Formula & Symmetry & Theory & Remark & Result \\
\hline
SrCuO2(O2) & P-1 & r²SCAN & - & total magnetic moment 0.00 μB/formula unit \\
In$_{2}$Mn & P4/mmm, #123 & r²SCAN & other calculations of this phase find no net moment & total magnetic moment per formula unit 3.42 μB \\
Sc6Ni2As & Immm & r²SCAN & - & total spin moment 0.41 μB per formula unit \\
BeSb$_{2}$SiV$_{4}$ & I4/mcm, #140 & r²SCAN & - & total magnetic moment 0.00 μB per formula unit \\
AlFe$_{3}$U$_{2}$ & P6$_{3}$/mmc, #194 & r²SCAN & doubtful; another spin order may be lower & M$_{tot}$ per f.u. 2.01 μB \\
Cl$_{7}$PrZr & P2$_{1}$, #4 & r2SCAN+rVV10 & 4f moments left out & magnetic moment 0.00 μB/formula unit \\
AlFe$_{2}$Pd$_{8}$ & C2/m, #12 & PBEsol+SOC & - & magnetic moment per formula unit 7.86 μB \\
TaVSi6C8 & Pm & TM & another spin order may be lower & magnetic moment per formula unit 0.91 μB \\